Calculated properties

At the r²SCAN level, LaGeF (space group Cmcm) shows a spectral reflectance R(λ) at 450 nm of 34 %, a spectral reflectance R(λ) at 550 nm of 42 %, a spectral reflectance R(λ) at 633 nm of 41 % and a spectral reflectance R(λ) at 650 nm of 40 %. At the r²SCAN+U and HSE06 level, MgSnVF6 (space group P-31c) shows a static dielectric constant ε_0 of 13. According to dielectric-dependent PBE0, the B₀.₇Ba₀.₃O₁.₃₅–GaN interface (remark: a learned potential made the glass) has a calculated gate dielectric bandgap of 7.67 eV. According to GGA-PBEsol, Ga1 In4 Mg4 (space group Cm) (remark: doubtful: the cell and its end members may not have kept one structure) has a ΔH_mix relative to Mg₈Ga (I4/mmm) and In₈Ga (I4/mmm) of -74.82 meV atom⁻¹. At the r²SCAN level, YAgAl2 (space group Cmcm) shows an yttrium 4d occupation number per atom of 2.2, an E_F-referenced center of mass of the occupied Y 4d partial DOS of -2.35 eV, a silver 4d occupation number per atom of 9.7, an E_F-referenced center of mass of the occupied Ag 4d partial DOS of -5.94 eV, an aluminum 3p occupation number per atom of 2.4 and an E_F-referenced center of mass of the occupied Al 3p partial DOS of -3.03 eV. At the a dielectric-dependent hybrid with spin–orbit coupling level, β-Ga₂O₃/β-Al₀.₇₅In₀.₂₅GaO₃, (2̄01) orientation, at the in-plane lattice constant of β-Ga₂O₃ (remark: this method failed a lab check: barrier for holes) shows a valence band discontinuity ΔE_v (positive if higher in β-Ga₂O₃) of -0.0667 eV. According to HSE06 with spin–orbit coupling, free holes in Ca6 Se5 Te1 (space group C2/m) has a S at carrier concentration 1e+18 cm⁻³ and T = 600 K of 568 uV/K, a S at carrier concentration 1e+19 cm⁻³ and T = 600 K of 371 uV/K, a S at carrier concentration 1e+20 cm⁻³ and T = 600 K of 185 uV/K and a S at carrier concentration 1e+21 cm⁻³ and T = 600 K of 58 uV/K. According to GGA-PBEsol, WNiCu (space group Cmmm) has a ΔE_f of 0.2 eV per atom. According to GW (G₀W₀@r²SCAN), MgIn2O4 (space group P4122) has a calculated smallest valence-to-conduction band separation at the same k-point of 3.63 eV, a VBM quasiparticle weight Z of 0.76, a renormalisation factor Z at the conduction-band minimum of 0.83, a calculated band gap with SOC of 3.60 eV and a calculated smallest direct gap including spin–orbit coupling (SOC) of 3.63 eV. According to r²SCAN+U, Ca5 Mn4 O9 (space group Cm) has a bulk-to-shear modulus ratio of 1.91, a longitudinal elastic wave velocity (v_l) of 7.32 km s⁻¹, a transverse elastic wave velocity v_t of 4.06 km s⁻¹, a mean sound velocity v_m of 4.52 km s⁻¹, a Θ_D of 580 K and an amorphous limit of the lattice thermal conductivity of 1.6 W/m-K. According to r²SCAN+rVV10 shifted to the HSE06 gap, C13H14Br2Ti (space group C2/c) has a n(0) of 1.87, a high-frequency relative permittivity of 3.50, an optical constant n at 589 nm of 1.94, a birefringence in the long-wavelength limit of 0.023, a birefringence at 589 nm of 0.028 and an Abbe value of 13. At the r²SCAN+rVV10 level, a two-layer ZrSe₂ slab shows an interlayer normal stiffness of 60.1 GPa/nm, a shear stiffness K_s of 17.4 GPa/nm and a van der Waals gap (nucleus to nucleus) of 3.065 angstrom. According to r²SCAN, ordered ScTe₀.₅Se₀.₅ (space group R3̄m) has a ρ × λ (worst axis) of 55.3 ×10⁻¹⁶ Ω m². At the r²SCAN level, Mo2RhPt (space group Pmm2) shows an electrical resistivity at 300 K of 12 uOhm cm. According to GGA-PBEsol, a neutral N vacancy (V_N) (site 6 of 7) in As1 Ga7 In1 N7 (space group Pm) (32-atom simulation cell) has a N(E) within ~0.4 eV of E_F of 0.084 states/eV per atom. According to r²SCAN+rVV10, a (101̄1)-oriented surface of Bi3 Th5 (space group P6₃/mcm) (terminated by a half layer of Th over Bi, Th, ThBi, Th, Bi, 2 Th and Bi) has a perpendicular relaxation of the outermost thorium atoms away from the slab's central plane of -0.46 angstrom. At the HSE level, Al1 As1 Ga3 N3 (space group P3m1) (+2.4% shear, axes [11̄00] and [112̄0]) shows a calculated E_g of 0.0 eV. At the r²SCAN level, Ti6WAl5 (space group Cmmm) shows a titanium 3d occupation number per atom of 3.0, an E_F-referenced center of mass of the occupied Ti 3d partial DOS of -1.57 eV, a tungsten 5d occupation number per atom of 5.1, an E_F-referenced center of mass of the occupied W 5d partial DOS of -2.00 eV, an aluminum 3p occupation number per atom of 2.4 and an E_F-referenced center of mass of the occupied Al 3p partial DOS of -2.93 eV. According to r²SCAN, Mg2PdAu (space group P4/mmm) has a Pd 4d partial density of states at the Fermi level per eV per Pd atom of 0.17 and an Au 5d partial density of states at the Fermi level per eV per Au atom of 0.048. At the r²SCAN+rVV10 level, a-Hf₀.₆₄Si₀.₂₂Zr₀.₁₄O₂ (remark: a learned potential made the glass) shows a mass per unit volume of 7.30 g/cc. At the r²SCAN level, M′-type neodymium orthotantalate shows a ΔE_f of -3.5 eV per atom. According to r²SCAN, Ca1 Ni2 Sb2 (space group P4/nmm) has an ε_1 at 633 nm of -1.7 and an optical dielectric constant (imaginary part, 633 nm) of 8.5. At the GGA-PBEsol level, Ag2 S1 Sn1 Te3 Zn1 (space group Cm) (remark: without LO-TO splitting) shows a highest optical phonon frequency at Γ of 279 cm^-1. According to r²SCAN, Ag1 O7 P2 Sc1 (space group P2₁/c) has a root-mean-square displacement of phosphorus atoms along a at 298 K of 0.074 angstrom, a P rms displacement from equilibrium along b, ⟨u_b²⟩^(1/2), at 298 K of 0.079 angstrom, a square root of the c-axis mean-square displacement (MSD) of P at 298 K of 0.076 angstrom, a root-mean-square displacement of oxygen atoms along a at 298 K of 0.106 angstrom, an O rms displacement from equilibrium along b, ⟨u_b²⟩^(1/2), at 298 K of 0.101 angstrom and a square root of the c-axis mean-square displacement (MSD) of O at 298 K of 0.106 angstrom. At the r²SCAN level, La2Ni3Ga4Al (space group P-4m2) shows a gallium 4s occupation number per atom of 1.1, an E_F-referenced center of mass of the occupied Ga 4s partial DOS of -6.50 eV, a gallium 4p occupation number per atom of 2.3, an E_F-referenced center of mass of the occupied Ga 4p partial DOS of -2.73 eV, an aluminum 3p occupation number per atom of 2.2 and an E_F-referenced center of mass of the occupied Al 3p partial DOS of -3.50 eV. At the HSE06 with spin–orbit coupling level, conduction electrons in C-type lutetium disilicate shows a S at carrier concentration 1e+18 cm⁻³ and T = 300 K of -397 uV/K, a S at carrier concentration 1e+19 cm⁻³ and T = 300 K of -207 uV/K and a S at carrier concentration 1e+20 cm⁻³ and T = 300 K of -65 uV/K. At the r²SCAN level, PbSb2O6-type CaSb2O6 (space group P-31m) shows a ΔE_f of -2.1 eV per atom. At the r²SCAN level, Mn3N (space group P6322) shows a theoretical density of 6.29 g/cc, an energy relative to competing phases of 45 meV atom⁻¹, a cohesive energy of 3.95 eV per atom and a N(E_F) of 0.46 per eV per atom. According to r²SCAN, Ag2 Au6 Si1 (space group P6̄2m) has a silver 4d occupation number per atom of 9.9, an E_F-referenced center of mass of the occupied Ag 4d partial DOS of -4.62 eV, a gold 5d occupation number per atom of 9.7, an E_F-referenced center of mass of the occupied Au 5d partial DOS of -4.49 eV, a silicon 3p occupation number per atom of 3.0 and an E_F-referenced center of mass of the occupied Si 3p partial DOS of -4.75 eV. According to r²SCAN, Ga4 Mg1 O7 (space group C2/c) has a lowest zone-centre optic mode frequency (negative when imaginary) of 78.24 cm^-1, a mean electronic dielectric constant ε_∞ of 3.215 and a long-wavelength index of refraction (isotropic average) of 1.793. According to r²SCAN, Sr2AgSn2 (space group C2/m) has a calculated band gap with SOC of 0.00 eV. According to r²SCAN+U shifted to the HSE06 gap, O9 P2 Si1 V1 (space group P4/ncc) has a n(0) of 1.67, a high-frequency relative permittivity of 2.80, an optical constant n at 589 nm of 1.69, a birefringence in the long-wavelength limit of 0.120, a birefringence at 589 nm of 0.131 and an Abbe value of 54.